At the r²SCAN+U level, CsAg2CeBr6 in R3 shows an electron density of states mass of 30 m_e, an effective density of conduction states at 300 K of 4.2e+21 per cm³, a distance to the next conduction band of its spin of 0.00 eV, a distance to the conduction bottom of the other spin of 0.41 eV, a hole mass of 2.3 m_e and a hole density of states mass of 5.4 m_e.